Calculated properties

Within HSE, rhombohedral AlH$_{3}$ (aluminum hydride) [R$\bar{3}$c] is found to have a unit cell volume (hexagonal axes, Z = 6) of 199.0 Å³. Within GGA-PBE, trigonal GaAlBAs$_{3}$ [P3m1] is found to have a unit cell volume of 244.4 Å³ and a number of atoms in the cell of 12. rhombohedral Nb$_{2}$CSe$_{2}$ [R$\bar{3}$m] was studied in rev-vdW-DF2, where its unit cell volume (hexagonal axes) equals 259.8 Å³ and its number of atoms in the cell equals 15. orthorhombic HgBeO$_{2}$ [Immm] was studied in r2SCAN+rVV10, where its unit cell volume (16 atoms) equals 223.2 Å³. Within GGA-PBEsol, tetragonal Zr$_{3}$Au [P4/mmm] is found to have a unit cell volume (Z = 1) of 83.29 Å³ and a volume per atom of 20.82 Å³. Within r²SCAN, orthorhombic ordered CdSe$_{0.75}$Te$_{0.25}$ [Pmm2] is found to have a unit cell volume of 243.2 Å³, a number of atoms in the cell of 8 and a volume per atom of 30.40 Å³. cubic Co$_{7}$Ge$_{2}$ [Im$\bar{3}$m] was studied in r²SCAN, where its cell volume equals 616.1 Å³, its number of formula units Z equals 6 and its volume per atom equals 11.41 Å³. orthorhombic CaFeRuO$_{4}$ [Pmmn] was studied in r2SCAN+U, where its cell volume (Z = 4) equals 341.3 Å³ and its volume per atom equals 12.19 Å³. Within GGA-PBE, orthorhombic La$_{2}$IrSi$_{3}$ [Fmmm] is found to have a volume of the conventional unit cell of 1046 Å³ and a number of formula units Z of 8. tetragonal CrMn$_{2}$InN [P4/mmm] was studied in r²SCAN, where its cell volume equals 67.45 Å³ and its number of formula units Z equals 1. tetragonal YCd$_{4}$BiO$_{4}$ [P4/mmm] was studied in SevenNet-l3i5 (machine-learned potential), where its cell volume equals 193.7 Å³ and its number of atoms in the cell equals 10. Within DFT-LDA, hexagonal ZrReB$_{4}$ [P$\bar{6}$m2] is found to have a cell volume V of 115.3 Å³, a number of atoms in the cell of 12 and a volume per atom of 9.606 Å³. orthorhombic GaP$_{2}$N$_{3}$ [Cmcm] was studied in rev-vdW-DF2, where its unit cell volume equals 272.8 Å³ and its number of atoms in the cell equals 24. KNaBa2Br6 [R3] was studied in r²SCAN, where its cell volume V (hexagonal axes) equals 1185 Å³, its number of formula units Z equals 3 and its volume per atom equals 39.51 Å³. monoclinic Fr$_{2}$Na$_{3}$Br$_{5}$ [C2/m] was studied in HSE, where its unit-cell volume equals 738.0 Å³, its number of atoms in the cell equals 20 and its volume per atom equals 36.90 Å³. beta-potassium hexafluoroaluminate [I4/m] was studied in PET-OMat (a learned potential that was trained on PBE), at its own relaxed structure and not DFT's, where its unit-cell volume (100 atoms) equals 1603 Å³. hexagonal TiCuIn [P6$_{3}$/mmc] was studied in mBEEF, where its unit cell volume (Z = 2) equals 98.60 Å³ and its volume per atom equals 16.43 Å³. zinc-blende GaP [F-43m] was studied in PBE+D3(BJ), where its conventional cell volume (8 atoms) equals 161.4 Å³. Within MACE-MPA-0+D3(BJ) (machine-learned potential), InGa3Al4Se8 [P3m1] is found to have a unit cell volume of 404.0 Å³ and a number of formula units Z of 1. Within PET-MAD-S 1.6+D3(BJ) (machine-learned potential), monoclinic Cs$_{2}$RbGaF$_{6}$ [C2/m] is found to have a cell volume of 377.6 Å³, a number of atoms in the cell of 20 and a volume per atom of 18.88 Å³. Within HSE06+D3, Sb8Se9S3 [P-1] is found to have a volume of the unit cell of 1005 Å³ and a number of formula units Z of 2. Within GGA-PBEsol, orthorhombic CsKAgF$_{5}$ [Pmmm] is found to have a unit cell volume of 159.8 Å³ and a number of atoms in the cell of 8. Within r²SCAN, tetragonal Pd$_{2}$AuSn [P4/mmm] is found to have a volume of the conventional unit cell (8 atoms) of 135.3 Å³ and a volume per atom of 16.91 Å³. Within EAM (force field), tetragonal TaNi$_{2}$Cu [I$\bar{4}$m2] is found to have a unit-cell volume of 96.69 Å³ and a number of formula units Z of 2.